Simulation summary

According to PET-OMat (a learned potential that was trained on PBE), at its own relaxed structure and not DFT's, ZrI3 [Pmmn] (remark: in space group P6_3/mcm) has a unit-cell volume of 819.0 Å³ and a number of formula units Z of 4. At the r2SCAN level, hexagonal LaCl3 shows a unit-cell volume of 214.7 Å³ and a number of formula units Z of 2. At the HSE06 level, In2Ca3O6 [Pmc21] shows a unit-cell volume of 583.9 Å³, a number of atoms in the cell of 44 and a volume per atom of 13.27 Å³. According to r2SCAN+rVV10, PbBa3Te4 [Pm-3m] has a unit-cell volume of 329.8 Å³ and a number of formula units Z of 1. According to OFR2, MgLi [P-6m2] has a unit-cell volume (Z = 1) of 41.83 Å³. According to r2SCAN, NiCuAl3 [Cmcm] has a unit-cell volume (Z = 4) of 280.8 Å³. According to r2SCAN+rVV10, KSbF6 [Ia-3] has a unit-cell volume of 1006 Å³, a number of atoms in the cell of 64 and a volume per atom of 15.72 Å³. According to r2SCAN, Pt3Sb [Pm-3m] has a unit-cell volume (4 atoms) of 66.76 Å³. At the r2SCAN level, CuK4P2S8 [P-1] shows a unit-cell volume (15 atoms) of 392.6 Å³. At the revPBE0 level, chalcopyrite ZnGeSb2 [I-42d] shows a unit-cell volume (Z = 4) of 464.1 Å³. According to r2SCAN, Al2Si2O7 [C2/c] has a unit-cell volume of 462.9 Å³ and a number of formula units Z of 4. At the MACE-MPA-0 (machine-learned potential) level, Al2NiB6 [C2/m] shows a unit-cell volume (18 atoms) of 147.6 Å³. At the r2SCAN+D3(BJ)-ATM level, C6H7N3OS [P21/c] shows a unit-cell volume (72 atoms) of 749.2 Å³. According to r2SCAN+SOC, Y4Rh4Pb3Si [I4mm] has a unit-cell volume (Z = 2) of 529.3 Å³. At the optB86b-vdW level, Ta2SrS6 [P-31m] shows a unit-cell volume of 219.5 Å³ and a number of formula units Z of 1. According to MACE-MPA-0 (machine-learned potential), scheelite-type HfSiO4 [I41/a] has a unit-cell volume (24 atoms) of 238.2 Å³.